{"compound": "LaSiBr", "space_group": "P-3m1", "method": "optB86b-vdW", "calculated density [g/cm³]": 4.99, "formation energy with respect to competing phases [meV per atom]": -4, "DOS(EF) [per eV per atom]": 0.31}
{"compound": "BiCl3", "space_group": "Cmcm", "method": "r2SCAN+D4", "calculated density [g/cm³]": 5.15, "formation energy with respect to competing phases [meV per atom]": -262, "measured": "BiCl3 (Pna21): density 4.75 g/cm³ (given as specific gravity)"}
{"compound": "CaLaRu2Rh2", "space_group": "Imm2", "method": "r2SCAN", "calculated density [g/cm³]": 8.85, "formation energy with respect to competing phases [meV per atom]": 89, "E_coh [eV atom⁻¹]": 5.22, "DOS(EF) [per eV per atom]": 0.90}
{"compound": "Nb2WOs5", "space_group": "Cmmm", "method": "r2SCAN", "calculated density [g/cm³]": 17.87, "formation energy with respect to competing phases [meV per atom]": 67, "E_coh [eV atom⁻¹]": 7.76, "DOS(EF) [per eV per atom]": 0.49}
{"compound": "ScAuSi", "space_group": "F-43m", "method": "r2SCAN", "calculated density [g/cm³]": 7.68, "formation energy with respect to competing phases [meV per atom]": 67, "E_coh [eV atom⁻¹]": 4.78}
{"compound": "naquite (iron monosilicide)", "system": "spin-restricted", "method": "r2SCAN", "calculated density [g/cm³]": 6.53, "E_coh [eV atom⁻¹]": 4.94, "measured": "FeSi (FeSi type, P213): density 6.171 g/cm³ (X-ray)"}
{"compound": "Na2Ir(OH)6", "space_group": "P-1", "method": "r2SCAN+rVV10", "calculated density [g/cm³]": 4.37, "formation energy with respect to competing phases [meV per atom]": 11, "E_coh [eV atom⁻¹]": 3.96}
{"compound": "CuAlO(PO4)", "space_group": "C2/m", "method": "r2SCAN", "calculated density [g/cm³]": 3.75, "formation energy with respect to competing phases [meV per atom]": 31, "E_coh [eV atom⁻¹]": 5.44}
{"compound": "Mg3OsH6", "space_group": "Amm2", "method": "r2SCAN", "calculated density [g/cm³]": 4.31, "formation energy with respect to competing phases [meV per atom]": 32, "E_coh [eV atom⁻¹]": 3.06}
{"compound": "Zr5GaGe3", "space_group": "Cmcm", "method": "r2SCAN", "calculated density [g/cm³]": 7.13, "formation energy with respect to competing phases [meV per atom]": 57, "E_coh [eV atom⁻¹]": 5.58, "DOS(EF) [per eV per atom]": 0.67}
{"compound": "BaYAgS3", "space_group": "Cmcm", "method": "r2SCAN", "calculated density [g/cm³]": 4.87, "E_coh [eV atom⁻¹]": 4.89}
{"compound": "NaLiGeS3", "space_group": "P3_1", "method": "r2SCAN+rVV10", "calculated density [g/cm³]": 2.46, "E_coh [eV atom⁻¹]": 3.65}
{"compound": "Fe3(HPO4)2(OH)5·2H2O", "space_group": "P1", "method": "r2SCAN+U+rVV10", "calculated density [g/cm³]": 3.02, "formation energy with respect to competing phases [meV per atom]": 21}
{"compound": "CsBaAuGe4", "space_group": "P2_1/m", "method": "r2SCAN+rVV10", "calculated density [g/cm³]": 5.93, "E_coh [eV atom⁻¹]": 3.69}
{"compound": "germanium(II) fluoride", "space_group": "C222_1", "system": "spin-restricted", "method": "r2SCAN", "calculated density [g/cm³]": 3.28, "E_coh [eV atom⁻¹]": 4.05, "measured": "GeF2 (P212121): cohesive energy 4.19 eV per atom (heats of formation); GeF2 (orthorhombic, P212121): density 3.64 g/cm³ (298 K)"}
{"compound": "DyPd2Sn", "space_group": "Fm-3m", "method": "r2SCAN", "calculated density [g/cm³]": 10.71, "formation energy with respect to competing phases [meV per atom]": 17, "DOS(EF) [per eV per atom]": 0.47}